DFT results

## MnCoBi3 [Cmmm, orthorhombic]
DFT (PBEsol) results
unit cell volume (Z = 4): 456.8 Å³